DFT results

r2SCAN predicts that a sulfur–gallium defect pair (S$_{\mathrm{As}}$–Ga$_{\mathrm{As}}$) in cubic GaAs has a lowest energy found relative to the nearest-neighbour configuration for defects 5.67 Å apart in charge state -1 of 0.21 eV.
r2SCAN predicts that L12 Fe$_{3}$Ge has an iron phonon band centre of 206 cm^-1 and a germanium phonon band centre of 182 cm^-1.
PBEsol predicts that AgLi2IrH6 (P-3m1) (+1% biaxial strain in the (0001) plane) has an atomic volume of 10.5 Å^3/atom.
r2SCAN gives Cu$_{3}$MgBa$_{2}$Sb$_{2}$P$_{2}$ (Pmm2) (superlattice with 1/1 periodicity) an atomic volume of 22.1 Å^3/atom.
HSE06 predicts that jacutingaite (Pt$_{2}$HgSe$_{3}$) has a calculated energy gap including spin-orbit interaction of 0.00 eV.
r2SCAN+rVV10 shifted to the HSE06 gap predicts that C10H2F4 (P21/c) has a refractive index at 589 nm for light polarized at 46° to a of 1.56, a b-axis refractive index at 589 nm of 1.84 and a refractive index (589 nm, 35° from c) of 2.36.
HSE06 gives V$_{2}$TeO$_{6}$ (P4$_{2}$/mnm) a calculated minimum direct band gap of 2.97 eV, a mass density of 5.66 g/cm3 and a decomposition energy ΔE$_{d}$ (compound minus competing phases) of 11 meV/atom.
r2SCAN predicts that Ir$_{2}$RuCo (I4/mmm) has a net magnetization of 0.57 μ_B/atom.
r2SCAN gives Al$_{5}$GaFe$_{4}$ (Pmmm) (remark: metallic, and in good metals electrons carry most of the heat) a Pugh's ductility index (B/G) of 1.51, a longitudinal acoustic velocity of 6.22 km/s, a v$_{t}$ of 3.69 km/s, a mean acoustic wave velocity of 4.09 km/s, a characteristic Debye temperature Θ of 518 K and a κ$_{min}$ of 1.4 W/mK.
r2SCAN gives CaSrSiO$_{4}$ (P2$_{1}$/m) an electron effective mass m* of 0.52 m_0.
Boltzmann equation in r2SCAN gives AlAsO$_{4}$ (P3$_{1}$21) a wave-like tunneling fraction of the lattice thermal conductivity at 300 K from the Boltzmann transport equation with r2SCAN of 10.04 %, a r2SCAN anisotropy ratio (max/min) of the lattice thermal conductivity κ$_{L}$ at 300 K of 2.09, a lattice thermal conductivity along the least conductive direction at 300 K (r2SCAN) of 3.23 W/mK, a mode-averaged phonon linewidth normalized by frequency at 300 K with the r2SCAN meta-GGA of 2.0 % and an orientation-averaged phonon thermal conductivity at 300 K from r²SCAN Boltzmann transport calculations of 4.40 W/mK.
r2SCAN+rVV10 shifted to the HSE06 gap gives K$_{2}$SBr$_{2}$Cl$_{4}$ (I4/m) a long-wavelength limit of the optical refractive index n$_{∞}$ of 2.28, an optical dielectric constant of 5.20, a refractive index at 589 nm of 2.57, a Δn(λ → ∞) of 0.248, a birefringence (λ = 589 nm) of 0.464 and a direct-transition absorption onset at α = 1 × 10⁴ cm⁻¹ of 2.73 eV.
r2SCAN gives Zn$_{2}$Mg$_{4}$La (P4$_{2}$/mnm) a Mg quadrupolar coupling magnitude of 1.83 MHz, a highest ν$_{NQR}$(Mg) of 0.503 MHz, a Zn-site V$_{zz}$ of 1.97 ×10²¹ V/m², a η$_{Q}$(Zn) of 0.42, a Zn quadrupolar coupling magnitude of 5.80 MHz and a highest ν$_{NQR}$(Zn) of 1.69 MHz.
r2SCAN gives Hf3IrPd2Al3 (P-62m) a DOS(E$_{F}$) (with SOC) of 0.55 per eV per atom.
r2SCAN + spin-orbit coupling gives TaNaS$_{6}$ (Cc) a valence-band spin splitting Δ$_{v}$ of 4 meV and a spin-splitting energy ΔE (CB) of 29 meV.
r2SCAN+rVV10 with dielectric-dependent hybrid r2SCAN band edges predicts that a film of cubic Si(110) on tetragonal ZnSiAs$_{2}$(110) (remark: not checked against measurements) has a VBM of Si relative to ZnSiAs$_{2}$ of 0.10 eV and a CBM of Si relative to ZnSiAs$_{2}$ of -0.56 eV.
HSE06 gives PaLi$_{4}$S$_{4}$ (C2/m) a calculated band gap E$_{g}$ of 2.46 eV.
HSE06 gives Cs4K2CuSi2O8 (P42/mnm) an optical dielectric constant of 2.76, a refraction index of 1.66, an optical birefringence of 0.019, a below-bandgap Fresnel reflectance of 0.062 and an electronic polarizability of 29.5 Å³ per formula unit.
r2SCAN+rVV10 gives Hg$_{4}$Se$_{3}$S (Pmn2$_{1}$) a NN Hg–S separation of 2.55 angstrom and a NN Hg–Se separation of 2.65 angstrom.
r2SCAN+rVV10 shifted to the HSE06 gap gives In$_{2}$Rb$_{2}$As$_{2}$O (C2/m) a refractive index at 589 nm for light polarized at 10° to a of 2.66, a refractive index at 589 nm approximately along c* of 3.01 and a b-axis refractive index at 589 nm of 3.39.
r2SCAN with HSE06 band edges predicts that a hafnium self-interstitial in rutile HfO$_{2}$ (remark: further charges may be stable) has a FWHM at 300 K of the luminescence from hole capture by a centre of charge +3 of 0.65 eV.
r2SCAN gives YRhB4 (Pbam) a minimum B–B interatomic distance of 1.71 angstrom, a NN Rh–B separation of 2.25 angstrom and a NN Y–B separation of 2.63 angstrom.
r2SCAN + spin-orbit coupling gives free holes in InCaBr$_{3}$ (Cmcm) a thermopower at 900 K for a doping level of 1e+18 cm⁻³ of 711 uV/K, a thermopower at 900 K for a doping level of 1e+19 cm⁻³ of 513 uV/K, a thermopower at 900 K for a doping level of 1e+20 cm⁻³ of 318 uV/K and a thermopower at 900 K for a doping level of 1e+21 cm⁻³ of 141 uV/K.
r2SCAN+rVV10 gives C$_{9}$H$_{6}$N$_{3}$O$_{7}$Tb (P$\bar{1}$) an average Tb Bader charge of 2.29 e, an average C Bader charge of 0.82 e, an average O Bader charge of -1.27 e, an average N Bader charge of -0.99 e and an average H Bader charge of 0.36 e.